DFT results

LaZn₂Ge₂ [I4/mmm] / r2SCAN meta-GGA / quadrupole coupling size (Zn): 7.33 MHz / highest NQR line (Zn): 2.20 MHz / field gradient Vzz (Ge): -11.9 ×10²¹ V/m² / field gradient's asymmetry (Ge): 0.00 / quadrupole coupling size (Ge): 56.2 MHz / highest NQR line (Ge): 9.37 MHz
NbCo₂Zn [P4/mmm] / r2SCAN meta-GGA / quadrupole coupling size (Co): 39.8 MHz / highest NQR line (Co): 8.33 MHz / field gradient Vzz (Zn): -3.30 ×10²¹ V/m² / field gradient's asymmetry (Zn): 0.33 / quadrupole coupling size (Zn): 9.73 MHz / highest NQR line (Zn): 2.86 MHz